{"formula": "stannite Cu2S4SiZn", "case": "temperature: 600 K", "xc": "r2SCAN meta-GGA", "lattice thermal conductivity (a) [W/(m K)]": 3.5, "lattice thermal conductivity (b) [W/(m K)]": 3.5, "lattice thermal conductivity (c) [W/(m K)]": 3.1}
{"formula": "S", "sg": "P3221", "xc": "r²SCAN+rVV10 and r²SCAN", "remark": "signs depend on the cell's orientation", "piezoelectric stress coefficient (e11) [C/m²]": -0.01, "piezoelectric stress coefficient (e14) [C/m²]": 0.01}
{"formula": "stibioclaudetite (SbAsO3)", "sg": "P21/c", "case": "holes", "xc": "HSE06 + SOC", "Seebeck coefficient at 600 K (doping 1e+18 per cm³) [μV/K]": 777, "Seebeck coefficient at 600 K (doping 1e+19 per cm³) [μV/K]": 579, "Seebeck coefficient at 600 K (doping 1e+20 per cm³) [μV/K]": 380, "Seebeck coefficient at 600 K (doping 1e+21 per cm³) [μV/K]": 183}
{"formula": "Bi3TiO7 (bismuth titanium oxide)", "sg": "C2221", "xc": "r2SCAN meta-GGA", "magnetisation [T]": 0.028, "spin polarisation at Fermi level [%]": 0.0}
{"formula": "Cs3O8P2Sm", "sg": "P-3m1", "xc": "r2SCAN meta-GGA", "hole mass (in the ab plane) [m_e]": 9.1, "hole mass (along c) [m_e]": 4.9}
{"formula": "BaPtIrSi2 (barium platinum iridium silicide)", "sg": "I-4m2", "case": "in the unit cell of BaPtIrGe2", "xc": "HSE06 hybrid DFT", "density of states within about 0.2 eV of the Fermi level [states/eV per atom]": 0.315}
{"formula": "Sc2TiB6 (scandium titanium boride)", "sg": "P6/mmm", "xc": "BLYP", "density of states within about 0.2 eV of the Fermi level [states/eV per atom]": 0.284}
{"formula": "ZnPtF6(01-12)/PtF4(100)", "xc": "r²SCAN+rVV10", "work of separation [J/m²]": 0.68, "shortest distance across [Å]": 2.00, "interface dipole [eV]": -2.66}
{"formula": "Hf2Ti3C4 (hafnium titanium carbide)", "sg": "C2/m", "xc": "r2SCAN meta-GGA", "plasma frequency [eV]": 3.49, "rms Fermi velocity [×10⁵ m/s]": 4.72, "resistivity times mean free path [×10⁻¹⁶ Ω m²]": 20.0, "lowest plasma frequency [eV]": 2.55, "highest plasma frequency [eV]": 4.10, "resistivity times mean free path along best axis [×10⁻¹⁶ Ω m²]": 15.4}
{"formula": "Rb2VSe2S", "sg": "C2/m", "xc": "r²SCAN+rVV10 shifted to the HSE06 gap", "calculated onset above band gap [eV]": 0.17, "onset of direct absorption at 10 per μm [eV]": 3.19, "direct absorption at 589 nm [per μm]": 0.00, "efficiency of an ideal solar cell 0.5 μm thick by direct absorption [%]": 13.2}
{"formula": "TaIrSi (tantalum iridium silicide)", "sg": "F-43m", "xc": "r2SCAN meta-GGA", "remark": "without LO-TO splitting", "highest zone-center phonon [cm⁻¹]": 286}
{"formula": "ordered Ga1.5Al0.5Cl3", "sg": "Cmc21", "xc": "r²SCAN+rVV10", "energy above hull [meV/atom]": 117, "cohesive energy [eV/atom]": 3.26, "density [g/cm³]": 2.66}
{"formula": "Mn-Al-Sn compound MnAlSn", "sg": "Pnma", "xc": "HSE06 hybrid DFT", "formation energy [eV per atom]": 0.60}
{"formula": "PrBi2O4Br", "sg": "P4/mmm", "xc": "r2SCAN meta-GGA", "highest polar longitudinal frequency [cm-1]": 521}
{"formula": "Zr5C2N3", "sg": "I4/mmm", "case": "neutral N vacancy (site 2 of 2), 50-atom cell", "xc": "HSE06 hybrid DFT", "density of states within about 0.4 eV of the Fermi level [states/eV per atom]": 0.234}
{"formula": "BiSb3Te6", "sg": "R-3m", "case": "V(Te), Wyck. 18h, x/a = 0.16, y/b = 0.84, z/c = 0.12", "xc": "r²SCAN+rVV10 with HSE06 band edges", "remark": "further charges may be stable", "zero phonon line (hole capture at charge +1) [eV]": 0.29, "relaxation energy (hole capture at charge +1) [eV]": 0.19, "mean phonon energy (hole capture at charge +1) [meV]": 12, "lower bound on the Huang Rhys factor (hole capture at charge +1)": 16.2, "classical barrier to nonradiative capture (hole capture at charge +1) [eV]": 0.01}